## CoRu2Ta (space group P4/mmm)
TM results
volume of the conventional unit cell: 54.48 Å³
number of atoms in the cell: 4

## Os (space group P6_3/mmc)
LDA results
unit cell volume: 27.39 Å³
number of atoms in the cell: 2

## Ga2BrCl (space group Amm2)
LDA results
remark: doubtful: it relaxed to a cell whose proportions differ from the given one's by over 8%
cell volume: 204.5 Å³
number of formula units Z: 2

## Zn5MgS6 (space group P3m1)
SevenNet-0 (machine-learned potential) results
unit-cell volume (Z = 1): 248.5 Å³

## Sc3Bi2Se (space group Fddd)
r2SCAN+rVV10 results
unit cell volume: 2348 Å³
number of atoms in the cell: 96

## Cu5YO4 (space group P2/c)
r²SCAN results
unit cell volume (80 atoms): 1083 Å³

## BiSnSbSe4 (space group I-4m2)
PET-OMAD-S+D3(BJ) (machine-learned potential) results
unit cell volume: 371.4 Å³
number of formula units Z: 2

## LiBeBi (space group P63mc)
r2SCAN+D3(BJ) results
unit cell volume: 107.7 Å³
number of atoms in the cell: 6
volume per atom: 17.95 Å³

## HfUN2 (space group P4/mmm)
LDA results
unit-cell volume (4 atoms): 49.56 Å³

## Be3Li4B3 (space group Im-3m)
r²SCAN results
volume of the unit cell: 376.0 Å³
number of formula units Z: 4

## Mg3V4(PO4)6 (space group P-1)
r2SCAN+U results
unit cell volume (Z = 1): 407.0 Å³
volume per atom: 11.00 Å³

## TiAg2Rb2Se4 (space group C222)
PET-MAD-S 1.6 (machine-learned potential) results
conventional cell volume (Z = 2): 522.8 Å³
volume per atom: 29.04 Å³

## VHfSi2 (space group Pmmm)
r²SCAN results
volume of the conventional unit cell: 60.16 Å³
number of formula units Z: 1
volume per atom: 15.04 Å³

## RbSrPSe4 (space group P21/m)
r2SCAN+rVV10 results
cell volume V: 423.4 Å³
number of formula units Z: 2
volume per atom: 30.24 Å³

## ZnAu6Mg (space group P4/mmm)
LDA results
volume of the unit cell: 130.1 Å³
number of formula units Z: 1
volume per atom: 16.26 Å³

## Ge3Si3N8 (space group P-6)
LDA results
unit-cell volume: 156.6 Å³
number of formula units Z: 1

## Ba2CuAs2O8 (space group C2/m)
HSE results
volume of the conventional unit cell (Z = 2): 451.6 Å³

## GaPt3Ru3 (space group P3m1)
r²SCAN results
volume of the unit cell (Z = 4): 401.8 Å³

## Sn2RbAsBr2 (space group P-6m2)
GGA-PBE results
conventional cell volume: 199.6 Å³
number of formula units Z: 1
volume per atom: 33.27 Å³

## Sn3GeSi2 (space group Imm2)
HISS results
cell volume (Z = 2): 324.9 Å³
volume per atom: 27.07 Å³

## Ta4Nb2C2N (space group P1)
r²SCAN results
unit-cell volume: 123.4 Å³
number of formula units Z: 1

## Rh3NiTi8 (space group P4/mmm)
r²SCAN results
unit cell volume (12 atoms): 180.2 Å³
volume per atom: 15.02 Å³

## PtP2 (space group R-3m)
HSE06+D3 results
cell volume V (hexagonal axes): 149.0 Å³
number of atoms in the cell: 9
volume per atom: 16.56 Å³

## huebnerite WMnO4
HSE06+D3 results
remark: D3 may have made this false
volume of the conventional unit cell (12 atoms): 135.5 Å³
volume per atom: 11.29 Å³